DFT results

When InGa3S6 (Pc, No. 7) is calculated with r²SCAN+rVV10, the cell volume V is 1787 Å³, the number of formula units Z is 8 and the volume per atom is 22.34 Å³.
When Sn3Si2Ge2C3 (Cm, No. 8) is calculated with MACE-MPA-0 (machine-learned potential), the conventional cell volume is 349.2 Å³ and the number of formula units Z is 2.
We ran PET-OMAD-S (machine-learned potential) on WMoN2 (Imm2, No. 44) and found that its conventional cell volume is 158.2 Å³ and its number of formula units Z is 4.
We ran optB88-vdW on beta-Nb2N and found that its unit cell volume (9 atoms) is 124.0 Å³ and its volume per atom is 13.77 Å³.
When RbNaMgCl4 (I4mm, No. 107) is calculated with r²SCAN, the unit-cell volume (Z = 2) is 375.3 Å³.
We ran PET-MAD-S 1.6 (machine-learned potential) on fluorite-type CoSi2 (Fm-3m, No. 225) and found that its unit cell volume is 149.7 Å³, its number of formula units Z is 4 and its volume per atom is 12.47 Å³.
When NbPt5 (P2/m, No. 10) is calculated with PET-OMat-S (machine-learned potential), the unit-cell volume is 95.36 Å³, the number of formula units Z is 1 and the volume per atom is 15.89 Å³.
We ran GGA-PBE on L12 LaPd3 and found that its unit cell volume is 75.70 Å³ and its number of atoms in the cell is 4.